Simulation summary

Na2Mn2OS2 (space group I4/mmm)
functional: r²SCAN
maximum altermagnetic spin splitting: 1.35 eV
mean altermagnetic band splitting: 0.582 eV
altermagnetic (AM) stabilisation energy ΔE = min(E_non-AM) − min(EAM): 0.3 meV per magnetic atom

Cr1 F6 Ni2 (space group P42/mnm, #136)
functional: r2SCAN+U
maximum altermagnetic spin splitting: 0.10 eV
mean altermagnetic band splitting: 0.038 eV
altermagnetic (AM) stabilisation energy ΔE = min(E_non-AM) − min(EAM): 2.6 meV per magnetic atom

Cl4 Mn1 Ni1 (space group P21212, #18)
functional: r2SCAN+U
maximum altermagnetic spin splitting: 0.41 eV
mean altermagnetic band splitting: 0.056 eV
altermagnetic (AM) stabilisation energy ΔE = min(E_non-AM) − min(EAM): 5.4 meV per magnetic atom

K2Mn2OSe2 (space group I4/mmm)
functional: r2SCAN+rVV10
maximum altermagnetic spin splitting: 1.02 eV
mean altermagnetic band splitting: 0.505 eV
altermagnetic (AM) stabilisation energy ΔE = min(E_non-AM) − min(EAM): 0.1 meV per magnetic atom

Cr1 O5 P1 V1 (space group C2/c, #15)
functional: r2SCAN+U
maximum altermagnetic spin splitting: 0.29 eV
mean altermagnetic band splitting: 0.059 eV
altermagnetic (AM) stabilisation energy ΔE = min(E_non-AM) − min(EAM): 5.6 meV per magnetic atom

F7 H1 Mo2 (space group I41md, #109)
functional: r2SCAN+U
maximum altermagnetic spin splitting: 0.37 eV
mean altermagnetic band splitting: 0.064 eV
altermagnetic (AM) stabilisation energy ΔE = min(E_non-AM) − min(EAM): 5.7 meV per magnetic atom

Fe1 Mn1 N3 Si1 (space group C2, #5)
functional: r²SCAN
maximum altermagnetic spin splitting: 0.29 eV
mean altermagnetic band splitting: 0.064 eV
altermagnetic (AM) stabilisation energy ΔE = min(E_non-AM) − min(EAM): 0.0 meV per magnetic atom

perovskite sodium iron trifluoride
functional: r2SCAN+U
maximum altermagnetic spin splitting: 0.01 eV
mean altermagnetic band splitting: 0.003 eV
altermagnetic (AM) stabilisation energy ΔE = min(E_non-AM) − min(EAM): 3.5 meV per magnetic atom

double perovskite Sr2ErRuO6
functional: r²SCAN
maximum altermagnetic spin splitting: 0.10 eV
mean altermagnetic band splitting: 0.013 eV
altermagnetic (AM) stabilisation energy ΔE = min(E_non-AM) − min(EAM): 0.4 meV per magnetic atom

F5 Fe1 Ni1 (space group C2, #5)
functional: r2SCAN+U
maximum altermagnetic spin splitting: 0.17 eV
mean altermagnetic band splitting: 0.027 eV
altermagnetic (AM) stabilisation energy ΔE = min(E_non-AM) − min(EAM): 6.9 meV per magnetic atom

Al1 Fe1 H2 O4 (space group Fdd2, #43)
functional: r²SCAN
maximum altermagnetic spin splitting: 0.40 eV
mean altermagnetic band splitting: 0.099 eV
altermagnetic (AM) stabilisation energy ΔE = min(E_non-AM) − min(EAM): 79.8 meV per magnetic atom

Cs1 F6 Ga1 Mn1 (space group Imma, #74)
functional: r2SCAN+U
maximum altermagnetic spin splitting: 0.05 eV
mean altermagnetic band splitting: 0.011 eV
altermagnetic (AM) stabilisation energy ΔE = min(E_non-AM) − min(EAM): 0.2 meV per magnetic atom

Ag1 F5 Fe1 (space group C2/c, #15)
functional: r2SCAN+rVV10
maximum altermagnetic spin splitting: 0.10 eV
mean altermagnetic band splitting: 0.015 eV
altermagnetic (AM) stabilisation energy ΔE = min(E_non-AM) − min(EAM): 13.7 meV per magnetic atom

Li2 Mn1 O1 Se1 (space group P4/mmm, #123)
functional: r2SCAN+rVV10
maximum altermagnetic spin splitting: 1.26 eV
mean altermagnetic band splitting: 0.544 eV
altermagnetic (AM) stabilisation energy ΔE = min(E_non-AM) − min(EAM): -0.4 meV per magnetic atom

CoF3 (cobalt(III) fluoride) (space group C2221, #20)
functional: r2SCAN+U
maximum altermagnetic spin splitting: 0.21 eV
mean altermagnetic band splitting: 0.039 eV
altermagnetic (AM) stabilisation energy ΔE = min(E_non-AM) − min(EAM): 31.5 meV per magnetic atom

Fe1 Ni1 O5 P1 (space group C2/c, #15)
functional: r2SCAN+U
maximum altermagnetic spin splitting: 0.45 eV
mean altermagnetic band splitting: 0.108 eV

CrF3 (chromium trifluoride) (space group Fddd, #70)
functional: r2SCAN+U
maximum altermagnetic spin splitting: 0.18 eV
mean altermagnetic band splitting: 0.036 eV
altermagnetic (AM) stabilisation energy ΔE = min(E_non-AM) − min(EAM): 3.8 meV per magnetic atom

Mn3O4 (trimanganese tetroxide) (space group I41/amd, #141)
functional: r2SCAN+U
maximum altermagnetic spin splitting: 0.19 eV
mean altermagnetic band splitting: 0.038 eV

KFeF5 (space group C2/c)
functional: r2SCAN+U
maximum altermagnetic spin splitting: 0.07 eV
mean altermagnetic band splitting: 0.014 eV
altermagnetic (AM) stabilisation energy ΔE = min(E_non-AM) − min(EAM): 0.1 meV per magnetic atom

B1 F1 Ni2 O3 (space group Pna21, #33)
functional: r2SCAN+U
maximum altermagnetic spin splitting: 0.08 eV
mean altermagnetic band splitting: 0.010 eV
altermagnetic (AM) stabilisation energy ΔE = min(E_non-AM) − min(EAM): 0.4 meV per magnetic atom

Mn2 Na1 Sb1 Te1 (space group I4mm, #107)
functional: r²SCAN
maximum altermagnetic spin splitting: 0.44 eV
mean altermagnetic band splitting: 0.200 eV
altermagnetic (AM) stabilisation energy ΔE = min(E_non-AM) − min(EAM): 3.2 meV per magnetic atom

O5 Os1 Sr2 (space group C2/c, #15)
functional: r²SCAN
maximum altermagnetic spin splitting: 0.19 eV
mean altermagnetic band splitting: 0.045 eV
altermagnetic (AM) stabilisation energy ΔE = min(E_non-AM) − min(EAM): 2.9 meV per magnetic atom

FeO(OH) (iron(III) oxide-hydroxide) (space group P21/c, #14)
functional: r2SCAN+U
maximum altermagnetic spin splitting: 0.29 eV
mean altermagnetic band splitting: 0.066 eV
altermagnetic (AM) stabilisation energy ΔE = min(E_non-AM) − min(EAM): 17.1 meV per magnetic atom

Cl1 Cs2 Cu4 F11 (space group P21, #4)
functional: r²SCAN
maximum altermagnetic spin splitting: 0.13 eV
mean altermagnetic band splitting: 0.014 eV
altermagnetic (AM) stabilisation energy ΔE = min(E_non-AM) − min(EAM): 4.8 meV per magnetic atom

Cu1 F6 Ni1 Pb1 (space group P21, #4)
functional: r²SCAN
maximum altermagnetic spin splitting: 0.15 eV
mean altermagnetic band splitting: 0.017 eV
altermagnetic (AM) stabilisation energy ΔE = min(E_non-AM) − min(EAM): 3.1 meV per magnetic atom

NaMnO2 (sodium manganese(III) oxide) (space group C2/c, #15)
functional: r²SCAN
maximum altermagnetic spin splitting: 0.27 eV
mean altermagnetic band splitting: 0.104 eV
altermagnetic (AM) stabilisation energy ΔE = min(E_non-AM) − min(EAM): 0.1 meV per magnetic atom

Cr1 F1 O1 (space group Pmn21, #31)
functional: r2SCAN+U
maximum altermagnetic spin splitting: 0.14 eV
mean altermagnetic band splitting: 0.032 eV
altermagnetic (AM) stabilisation energy ΔE = min(E_non-AM) − min(EAM): 0.9 meV per magnetic atom

BaAuRuO5 (space group Imma)
functional: r²SCAN
maximum altermagnetic spin splitting: 0.34 eV
mean altermagnetic band splitting: 0.066 eV
altermagnetic (AM) stabilisation energy ΔE = min(E_non-AM) − min(EAM): -16.9 meV per magnetic atom

Mo2O5 (molybdenum(V) oxide) (space group Fddd, #70)
functional: r2SCAN+U
maximum altermagnetic spin splitting: 1.51 eV
mean altermagnetic band splitting: 0.581 eV
altermagnetic (AM) stabilisation energy ΔE = min(E_non-AM) − min(EAM): 2.8 meV per magnetic atom

Cl1 F2 Mo1 (space group P42/mnm, #136)
functional: r2SCAN+U
maximum altermagnetic spin splitting: 0.29 eV
mean altermagnetic band splitting: 0.056 eV
altermagnetic (AM) stabilisation energy ΔE = min(E_non-AM) − min(EAM): 4.8 meV per magnetic atom

Mn2PN3 (space group Cmc21)
functional: r2SCAN+rVV10
maximum altermagnetic spin splitting: 0.24 eV
mean altermagnetic band splitting: 0.042 eV
altermagnetic (AM) stabilisation energy ΔE = min(E_non-AM) − min(EAM): 0.0 meV per magnetic atom

TlMn2F5 (space group Imm2)
functional: r2SCAN+U
maximum altermagnetic spin splitting: 0.14 eV
mean altermagnetic band splitting: 0.025 eV
altermagnetic (AM) stabilisation energy ΔE = min(E_non-AM) − min(EAM): 5.9 meV per magnetic atom